First-principles data

* Mg6Zr21C26 in Fm-3m: r2SCAN magnetic moment 0.00 Bohr magnetons per atom
* RbOH·H2O in Cmc21: r2SCAN maximum e33 over all directions 0.18 C/m², longitudinal d_max 4.5 pC/N, maximum shear piezoelectric charge constant 6.8 pC/N, effective g33 along the optimum direction 94.7 mV m/N, highest electromechanical coupling constant K² (thickness mode) 1.4 %, maximum thickness-shear electromechanical coupling coefficient k² 1.5 %
* M'-type yttrium orthotantalate, electrons in the conduction band: HSE06 + spin-orbit coupling thermoelectric power (TEP) at 600 K with doping of 1e+18 per cubic centimetre -718 μV K⁻¹, thermoelectric power (TEP) at 600 K with doping of 1e+19 per cubic centimetre -520 μV K⁻¹, thermoelectric power (TEP) at 600 K with doping of 1e+20 per cubic centimetre -324 μV K⁻¹, thermoelectric power (TEP) at 600 K with doping of 1e+21 per cubic centimetre -144 μV K⁻¹
* CuCo3Au3In3 in P3m1: PBEsol+DMFT calculated bandgap 0.00 eV
* C8H7BF3K in Pca21: r2SCAN+rVV10 DOS effective mass m*_DOS (holes) 11 m_e, effective density of states at the valence band edge at 300 K 8.7e+20 per cm³, energy offset between the first and second valence bands 0.00 eV
* TmCrTeO6 in P-31c, at 600 K: r2SCAN+U percentage ratio of third-order to harmonic forces under classical thermal sampling 19, % of heat-carrying phonon scattering from 4ph processes 7, percentage of κ_lat carried by phonon coherences 6
* Pb6S3Se2Te in C2/m: HSE06 (remark: doubtful) electron effective mass 0.16 m_e
* BaY2O4 in Cmcm: r2SCAN ΔEf -3.55 eV per atom
* IrSiS in P21: r2SCAN cohesive energy Ec including the spin-orbit interaction 5.32 eV per atom
* Ba2YCu3O7 in Pmmm, (001) surface, ending in Ba over O: r2SCAN vacuum work function 1.91 eV [experiment: Ba2YCu3O7 (Pmmm): work function 6.1 eV (approximate)]
* Hf3ZrRh2 in P4mm: r2SCAN (remark: metallic, and in good metals electrons carry most of the heat) B/G ratio 2.54, longitudinal sound velocity 4.35 km s⁻¹, transverse speed of sound 2.21 km s⁻¹, average sound velocity 2.48 km s⁻¹, θ_Debye 278 K, minimum phonon thermal conductivity 0.69 W/m·K
* YTi2Al20 in Fd-3m, Al 2p3/2 core level: HSE06 binding energy relative to the Fermi level 72.80 eV
* Mg2AsBr in R-3m: r2SCAN magnetic moment 0.00 Bohr magnetons per atom
* Rb3CrH6 in Fm-3m: HSE06 ΔEf -0.24 eV per atom
* Bi4MgTe7 in P-3m1, temp. 300 K: r2SCAN+rVV10 median phonon group velocity (heat-carrying modes, κ_max direction) 0.97 km s⁻¹, median lifetime of the phonons responsible for heat conduction along the easiest heat-flow direction 16 ps
* C2H4AgN5O5 in Cc: r2SCAN+rVV10 calculated bandgap 3.20 eV
* ZnInGaTe2S2 in P1: r2SCAN + spin-orbit coupling r²SCAN energy gap with spin-orbit interaction 1.64 eV
* SrCuZnGe2 in I-4m2: r2SCAN bulk elastic modulus 73 GPa
* Ba2UCu2As4 in C2/m: r2SCAN+rVV10 Ba 5d partial density of states at the Fermi level per eV per Ba atom 0.28, U 6d partial density of states at the Fermi level per eV per U atom 0.15, U 5f partial density of states at the Fermi level per eV per U atom 0.82, Cu 3d partial density of states at the Fermi level per eV per Cu atom 0.43, As 4s partial density of states at the Fermi level per eV per As atom 0.014, As 4p partial density of states at the Fermi level per eV per As atom 0.63
* BiInNbTe5 in P1: r2SCAN+rVV10 (remark: the magnetic order is undecided) magnetic moment 0.12 Bohr magnetons per atom
* LaPdAl in P-62m: r2SCAN electric field gradient Vzz at La 13.6 ×10²¹ V/m², La quadrupolar asymmetry parameter ηQ 0.56, La quadrupolar coupling constant CQ (absolute value) 67.7 MHz, highest La NQR frequency 14.0 MHz, electric field gradient Vzz at Al -1.06 ×10²¹ V/m², Al quadrupolar asymmetry parameter ηQ 0.38
* Ta6NbMo in Cmmm: r2SCAN bulk elastic modulus 205 GPa
* Na3VSi4O11·H2O in P-1: r2SCAN+U magnetic moment 0.09 Bohr magnetons per atom
* Pmmn Cu3Sn(001) on Pm-3m CsPbCl3(100): r2SCAN+rVV10 closest atomic contact across the interface 2.53 Å, interface dipole potential step ΔV 0.314 eV